Computed values

With DFT-r2SCAN, we obtain for Ca₂BiTaO₆ [P4/mmm] a volume of the unit cell of 149.6 Å³, a number of atoms in the cell of 10 and a volume per atom of 14.96 Å³.
Calculations on KClF [I4/mmm] with DFT-r2SCAN yield a unit cell volume of 262.0 Å³ and a number of formula units Z of 4.
Calculations on KLaHf₂O₆ [Pmm2] with DFT-PBEsol yield a cell volume V (10 atoms) of 136.4 Å³ and a volume per atom of 13.64 Å³.
With PBE+D3(BJ), we obtain for Zn₃S₂Se [C222] a unit cell volume of 221.8 Å³ and a number of atoms in the cell of 12.
With DFT-PBEsol, we obtain for TiNi₅Sb [P4/mmm] a unit cell volume (Z = 1) of 91.54 Å³.
With r²SCAN+rVV10, we obtain for AlCrGeSe₅ [P1̄] a conventional cell volume of 816.3 Å³ and a number of formula units Z of 4.
With PET-OMat-S (machine-learned potential), we obtain for Y₃In₂N₅ [R3̄m] a volume of the unit cell (hexagonal axes) of 421.3 Å³ and a number of atoms in the cell of 30.
With DFT-r2SCAN, we obtain for La3B2 [P21/m] a conventional cell volume of 493.2 Å³ and a number of formula units Z of 4.
Calculations on Cd₄Se₃O [P4̄3m] with DFT-r2SCAN yield a conventional cell volume (Z = 1) of 202.0 Å³.
Calculations on Ag₂Zn₂O₅ [C2] with DFT-r2SCAN yield a unit-cell volume of 1720 Å³ and a number of atoms in the cell of 126.
Calculations on Y4SeO2 [R-3m] with SG4 yield a unit cell volume (hexagonal axes, Z = 3) of 397.3 Å³.
With DFT-PBEsol, we obtain for BaAg₂Sn₃ [P6/mmm] a unit cell volume of 156.8 Å³, a number of formula units Z of 1 and a volume per atom of 26.13 Å³.
With DFT-PBEsol, we obtain for Zr4GaN2S [P-6m2] a unit cell volume (Z = 1) of 121.2 Å³ and a volume per atom of 15.15 Å³.
Calculations on ZrSn₂Se₆ [R3̄] with r²SCAN+D3(BJ) yield a unit cell volume (hexagonal axes, Z = 3) of 715.0 Å³ and a volume per atom of 26.48 Å³.
Calculations on ordered FeRh₃Al₁.₅Ga₀.₅ [I4mm] with DFT-PBEsol yield a volume of the conventional unit cell of 314.6 Å³ and a number of atoms in the cell of 24.
Calculations on Ba₅Ga [P4/mmm] with DFT-r2SCAN yield a volume of the unit cell (Z = 1) of 328.4 Å³ and a volume per atom of 54.74 Å³.
With PET-OMAD-S (machine-learned potential), we obtain for P₄N₆O [Pnnm] a unit cell volume of 291.0 Å³, a number of formula units Z of 2 and a volume per atom of 13.23 Å³.
With DFT-r2SCAN, we obtain for In₂HfO₅ [P2₁/c] a unit cell volume of 804.5 Å³ and a number of formula units Z of 8.
Calculations on RuSb₄ [C222₁] with DFT-PBEsol yield a unit cell volume of 499.9 Å³, a number of atoms in the cell of 20 and a volume per atom of 25.00 Å³.
Calculations on SrCu₃Si [P4/nmm] with DFT-r2SCAN yield a volume of the conventional unit cell of 175.4 Å³ and a number of formula units Z of 2.
Calculations on SnHg₂MgTe₄ [I4̄] with DFT-HSE06 yield a unit cell volume of 601.7 Å³, a number of atoms in the cell of 16 and a volume per atom of 37.61 Å³.
Calculations on Sc₄SeTe₂ [R3̄m] with DFT-PBEsol yield a cell volume V (hexagonal axes) of 493.7 Å³, a number of atoms in the cell of 21 and a volume per atom of 23.51 Å³.
With DFT (LDA), we obtain for Ca₄PBiBrCl [P2/m] a volume of the conventional unit cell of 215.8 Å³ and a number of atoms in the cell of 8.
With DFT-r2SCAN, we obtain for Mn2Rh2H [Cmce] a unit cell volume (Z = 4) of 239.8 Å³.